Computed values

r²SCAN+rVV10 with HSE06 band edges run on monoclinic YSbSe3 in P21/m, V(Se) defect, site 2e at 0.42 0.25 0.34 (remark: further charges may be stable) finished: double donor level (+2/+1) above Ev = 0.53 eV, double donor level (+2/+1) below Ec = 0.81 eV, donor level (+1/0) above Ev = 0.53 eV, donor level (+1/0) below Ec = 0.80 eV, acceptor level (0/-1) above Ev = 1.03 eV, acceptor level (0/-1) below Ec = 0.30 eV
r²SCAN+rVV10 with HSE06 band edges run on monoclinic InGa2As3 in Cc, V(As) defect, site 4a at 0.36 0.41 0.11 finished: donor level (+1/0) above Ev = 0.51 eV, donor level (+1/0) below Ec = 0.50 eV, acceptor level (0/-1) above Ev = 0.59 eV, acceptor level (0/-1) below Ec = 0.42 eV
r²SCAN+rVV10 with HSE06 band edges run on orthorhombic LiMg2InSe4 in Pmn21, Mg(In) defect (remark: further charges may be stable) finished: acceptor level (0/-1) above Ev = 0.82 eV, acceptor level (0/-1) below Ec = 2.28 eV
r²SCAN with HSE06 band edges run on pyrite-type GeN2 in Pa-3, O(N) defect finished: donor level (+1/0) above Ev = 1.01 eV, donor level (+1/0) below Ec = 2.85 eV, acceptor level (0/-1) above Ev = 1.33 eV, acceptor level (0/-1) below Ec = 2.52 eV
r²SCAN with HSE06 band edges run on tetragonal perovskite strontium hafnate, Hf(Sr) defect (remark: The perfect crystal gains by a distortion that a defect or a carrier set off in another calculation, so it is probably unstable at 0 K, and these numbers are for the undistorted form) finished: double acceptor level (-1/-2) above Ev = 5.44 eV
r²SCAN with HSE06 band edges run on orthorhombic BeSiN2 in Pna21, interstitial Be (remark: further charges may be stable) finished: double donor level (+2/+1) above Ev = 4.03 eV, double donor level (+2/+1) below Ec = 2.47 eV, donor level (+1/0) above Ev = 4.63 eV, donor level (+1/0) below Ec = 1.88 eV
r²SCAN+rVV10 with HSE06 band edges run on cubic ordered Cd0.75Zn0.25Te in P-43m, Te(Zn) defect finished: double donor level (+2/+1) above Ev = 0.15 eV, double donor level (+2/+1) below Ec = 1.56 eV, donor level (+1/0) above Ev = 0.43 eV, donor level (+1/0) below Ec = 1.28 eV, acceptor level (0/-1) above Ev = 1.29 eV, acceptor level (0/-1) below Ec = 0.42 eV
HSE06 run on glassy GeO (atomic ratio Ge:O = 33.3:66.7), Na(i) defect, mean over sites (remark: this method failed its lab check; a learned potential made the glass; only 2 of 6 sites gave a value) finished: donor level (+1/0) above Ev = 5.17 eV, donor level (+1/0) below Ec = 0.11 eV